tetragonal Pd₇SbAs₂ (space group No. 139) was studied in r²SCAN, where its ρλ along the worst axis equals 50.8 ×10⁻¹⁶ Ω m².
rhombohedral CrW₇ (space group No. 166) was studied in r²SCAN, where its ρλ along the worst axis equals 10.5 ×10⁻¹⁶ Ω m².
tetragonal Ag₃Ti (space group No. 129) was studied in r²SCAN, where its ρλ along the worst axis equals 16.8 ×10⁻¹⁶ Ω m².
Within r²SCAN, monoclinic AlAgLa₃ (space group No. 12) is found to have a ρλ along the worst axis of 32.0 ×10⁻¹⁶ Ω m² and a transport spin polarization of 10 %.
Within r²SCAN, orthorhombic Bi₂Sc₅ (space group No. 63) is found to have a ρλ along the worst axis of 167 ×10⁻¹⁶ Ω m² and a transport spin polarization of 6 %.
Ni5AlSi2 (space group Pbam) was studied in r²SCAN, where its ρλ along the worst axis equals 16.0 ×10⁻¹⁶ Ω m².
tetragonal RuMo₂V₃ (space group No. 123) was studied in r²SCAN, where its ρλ along the worst axis equals 8.89 ×10⁻¹⁶ Ω m².
Within r²SCAN, Cu5Si2Se7 (space group C2) is found to have a ρλ along the worst axis of 60.9 ×10⁻¹⁶ Ω m².
triclinic VHgBr₃ (space group No. 2) was studied in r2SCAN+U+rVV10, where its ρλ along the worst axis equals 714 ×10⁻¹⁶ Ω m² and its transport spin polarization equals 20 %.
monoclinic ZnRh₄Ni₂ (space group No. 12) was studied in r²SCAN, where its ρλ along the worst axis equals 15.3 ×10⁻¹⁶ Ω m² and its transport spin polarization equals -21 %.
Within r²SCAN, hexagonal Al₃AgTa₂ (space group No. 194) is found to have a ρλ along the worst axis of 55.6 ×10⁻¹⁶ Ω m².
tetragonal Rh₂FeMo (space group No. 139) was studied in r²SCAN, where its ρλ along the worst axis equals 8.68 ×10⁻¹⁶ Ω m² and its transport spin polarization equals -13 %.
orthorhombic GaInLa (space group No. 74) was studied in r²SCAN, where its ρλ along the worst axis equals 29.4 ×10⁻¹⁶ Ω m².
Zr3TiSb4 (space group R3) was studied in r²SCAN, where its ρλ along the worst axis equals 19.3 ×10⁻¹⁶ Ω m².
Within r²SCAN, tetragonal CoHf₄ (space group No. 87) is found to have a ρλ along the worst axis of 17.0 ×10⁻¹⁶ Ω m² and a transport spin polarization of 8 %.
orthorhombic Zn₆MgY₅ (space group No. 71) was studied in r²SCAN, where its ρλ along the worst axis equals 22.6 ×10⁻¹⁶ Ω m².
Within r²SCAN, V5Mo2Ir (space group I4/mmm) is found to have a ρλ along the worst axis of 11.8 ×10⁻¹⁶ Ω m².
Within r²SCAN, tetragonal Ga₄Co₅Mg (space group No. 123) is found to have a ρλ along the worst axis of 30.3 ×10⁻¹⁶ Ω m².
tetragonal RhLaGeF (space group No. 129) was studied in r²SCAN, where its ρλ along the worst axis equals 242 ×10⁻¹⁶ Ω m².
Within r²SCAN, orthorhombic Ru₅CrZr₆ (space group No. 71) is found to have a ρλ along the worst axis of 23.0 ×10⁻¹⁶ Ω m² and a transport spin polarization of 25 %.
Ti3Nb2Pt (space group Cmmm) was studied in r²SCAN, where its ρλ along the worst axis equals 11.6 ×10⁻¹⁶ Ω m².
rhombohedral Ag₂Pd₇La₃ (space group No. 166) was studied in r²SCAN, where its ρλ along the worst axis equals 32.2 ×10⁻¹⁶ Ω m².
Within r²SCAN, V4CrRu3 (space group Pmmm) is found to have a ρλ along the worst axis of 12.4 ×10⁻¹⁶ Ω m² and a transport spin polarization of 20 %.
orthorhombic Pt₃PdY₄ (space group No. 25) was studied in r²SCAN, where its ρλ along the worst axis equals 28.3 ×10⁻¹⁶ Ω m².
Within r²SCAN, Mg15Si (space group P-6m2) is found to have a ρλ along the worst axis of 15.6 ×10⁻¹⁶ Ω m².
Within r²SCAN, orthorhombic Ag₂PdLa₃ (space group No. 65) is found to have a ρλ along the worst axis of 17.3 ×10⁻¹⁶ Ω m².
Within r²SCAN, LaFe12B6 (space group R-3m) is found to have a ρλ along the worst axis of 19.1 ×10⁻¹⁶ Ω m² and a transport spin polarization of 58 %.
rhombohedral Zn₁₇ScLa (space group No. 160) was studied in r²SCAN, where its ρλ along the worst axis equals 21.4 ×10⁻¹⁶ Ω m².
Within r²SCAN, orthorhombic Ga₄CuNiMg₂ (space group No. 38) is found to have a ρλ along the worst axis of 20.1 ×10⁻¹⁶ Ω m².
orthorhombic Zn₄Au₄La₃ (space group No. 71) was studied in r²SCAN, where its ρλ along the worst axis equals 21.9 ×10⁻¹⁶ Ω m².
rhombohedral Co₁₂DyB₆ (space group No. 166) was studied in r²SCAN, where its ρλ along the worst axis equals 17.3 ×10⁻¹⁶ Ω m² and its transport spin polarization equals 54 %.
tetragonal AgNiBa₂N (space group No. 123) was studied in r²SCAN, where its ρλ along the worst axis equals 32.1 ×10⁻¹⁶ Ω m².